Calculations on a Cu interstitial in Sr₂GeO₄ [Pna2₁] with r2SCAN, against HSE06's band edges yield a donor CTL below the CB minimum of 1.36 eV, an energy separation between the deepest defect level and the nearest band edge of 1.75 eV and an acceptor ionisation energy (E_A − E_V) of 4.12 eV.
With r2SCAN, against HSE06's band edges, we obtain for Ta at the Cu position in Cu₂ZnSiSe₂S₂ [C2] a donor CTL below the CB minimum of 0.56 eV, an acceptor ionisation energy (E_A − E_V) of 1.69 eV, an energy separation between the deepest defect level and the nearest band edge of 0.93 eV, a defect emission peak energy of 0.76 eV and a classical carrier capture barrier ΔE_b of 0.41 eV.
Calculations on Bi on Se's site in Mg4CdSe5 [P3m1] with r2SCAN+rVV10, against HSE06's band edges yield a donor CTL below the CB minimum of 1.88 eV, an acceptor ionisation energy (E_A − E_V) of 1.58 eV and an energy separation between the deepest defect level and the nearest band edge of 1.04 eV.
With a hydrogen-like model (on r2SCAN's band mass), we obtain for a Li interstitial in AgGeSiP₃ [Cm] (remark: a hydrogen-like estimate) a donor CTL below the CB minimum of 0.02 eV and an energy separation between the deepest defect level and the nearest band edge of 0.02 eV.
Calculations on interstitial Li in Ga4SiO8 [C2/m] with a hydrogen-like model (on r2SCAN's band mass) (remark: a hydrogen-like estimate) yield a donor CTL below the CB minimum of 0.04 eV and an energy separation between the deepest defect level and the nearest band edge of 0.04 eV.
Calculations on a H interstitial in rock-salt CaTe with r2SCAN, against HSE06's band edges yield a donor CTL below the CB minimum of 1.20 eV, an acceptor ionisation energy (E_A − E_V) of 1.14 eV, an energy separation between the deepest defect level and the nearest band edge of 1.14 eV and a H⁺ interstitial formation energy at the valence band edge of 1.19 eV.
Calculations on Mo on Ta's site in M'-LuTaO4 [P2/c] with r2SCAN, against HSE06's band edges yield a donor CTL below the CB minimum of 2.58 eV, an acceptor ionisation energy (E_A − E_V) of 4.10 eV and an energy separation between the deepest defect level and the nearest band edge of 2.58 eV.
With r2SCAN, against HSE06's band edges, we obtain for vanadium at the Si position in pyrite-type SiN₂ a donor CTL below the CB minimum of 5.76 eV, an acceptor ionisation energy (E_A − E_V) of 2.07 eV and an energy separation between the deepest defect level and the nearest band edge of 2.63 eV.
Calculations on Cd at the In position in InGa₂Te₃ [C2/m] with r2SCAN+rVV10, against HSE06's band edges yield a donor CTL below the CB minimum of 1.64 eV, an acceptor ionisation energy (E_A − E_V) of 0.32 eV, an energy separation between the deepest defect level and the nearest band edge of 0.32 eV and a classical carrier capture barrier ΔE_b of 2.57 eV.